r²SCAN run on V3In2Sn5 (P-1) finished: average volume per atom = 22.1 Å³ per atom
MACE-MPA-0 (machine-learned potential) run on Re4Fe2PtNi3 (P4mm, No. 99) finished: average volume per atom = 13.1 Å³ per atom
r²SCAN run on Na2UF8 (I4/mmm) finished: average volume per atom = 14.4 Å³ per atom
HSE run on ordered In0.75Al0.25P0.75Sb0.25 (R3m, No. 160) finished: average volume per atom = 26.5 Å³ per atom